At the r²SCAN level, Mg4Ir2B3 (space group C2/m) shows a 5d orbital population per Ir atom (occupied states) of 8.2, an occupied Ir 5d band center relative to the Fermi level of -3.54 eV, a 2p orbital population per B atom (occupied states) of 3.0 and an occupied B 2p band center relative to the Fermi level of -4.01 eV.

According to r²SCAN, hexagonal YZr<sub>11</sub> (space group P6/mmm) has a 4d orbital population per Y atom (occupied states) of 2.1, an occupied Y 4d band center relative to the Fermi level of -1.17 eV, a 4d orbital population per Zr atom (occupied states) of 3.1 and an occupied Zr 4d band center relative to the Fermi level of -1.41 eV.

At the r²SCAN+rVV10 level, SrCuSb (space group P-6m2) shows a 3d orbital population per Cu atom (occupied states) of 9.8, an occupied Cu 3d band center relative to the Fermi level of -3.11 eV, a 5s orbital population per Sb atom (occupied states) of 1.7, an occupied Sb 5s band center relative to the Fermi level of -9.68 eV, a 5p orbital population per Sb atom (occupied states) of 4.6 and an occupied Sb 5p band center relative to the Fermi level of -2.69 eV.

At the r²SCAN level, monoclinic Ba<sub>2</sub>In<sub>3</sub>Ge (space group Cm) shows a 4s orbital population per Ge atom (occupied states) of 1.6, an occupied Ge 4s band center relative to the Fermi level of -8.05 eV, a 4p orbital population per Ge atom (occupied states) of 3.2 and an occupied Ge 4p band center relative to the Fermi level of -2.07 eV.

According to r²SCAN, hexagonal Y<sub>3</sub>Pd<sub>2</sub>Ga<sub>3</sub>Ge (space group P-62m) has a 4d orbital population per Y atom (occupied states) of 2.0, an occupied Y 4d band center relative to the Fermi level of -2.79 eV, a 4d orbital population per Pd atom (occupied states) of 9.2, an occupied Pd 4d band center relative to the Fermi level of -3.72 eV, a 4s orbital population per Ga atom (occupied states) of 1.2 and an occupied Ga 4s band center relative to the Fermi level of -6.41 eV.

At the r²SCAN level, cubic HfZrMoPd (space group F-43m) shows a 4d orbital population per Pd atom (occupied states) of 9.1 and an occupied Pd 4d band center relative to the Fermi level of -4.00 eV.

At the r²SCAN+rVV10 level, monoclinic SrAs<sub>2</sub> (space group P2<sub>1</sub>/m) shows a 4s orbital population per As atom (occupied states) of 1.8, an occupied As 4s band center relative to the Fermi level of -10.99 eV, a 4p orbital population per As atom (occupied states) of 3.8 and an occupied As 4p band center relative to the Fermi level of -3.14 eV.

At the r²SCAN level, filled skutterudite PrFe<sub>4</sub>P<sub>12</sub> shows a 5d orbital population per Pr atom (occupied states) of 2.4, an occupied Pr 5d band center relative to the Fermi level of -4.32 eV, a 3d orbital population per Fe atom (occupied states) of 7.1, an occupied Fe 3d band center relative to the Fermi level of -1.37 eV, a 3p orbital population per P atom (occupied states) of 3.4 and an occupied P 3p band center relative to the Fermi level of -3.91 eV.